Simulation summary

Within HSE06 with charge correction, and PBE+U band edges corrected to HSE06, the Hg dopant in Al2Ga34N36 is found to have an Eem of 2.12 eV.